Computed values

Calculations on TlCuZrTe2S in Cmcm with r2SCAN+rVV10 yield an energy above hull of 5 meV/atom, a cohesive energy of 4.27 eV/atom, a states at Fermi level of 0.015 per eV per atom, an unenhanced Sommerfeld coefficient of 0.24 mJ/(mol K²), a density of 7.12 g/cm³ and a formation energy with spin-orbit coupling of -0.814 eV/atom.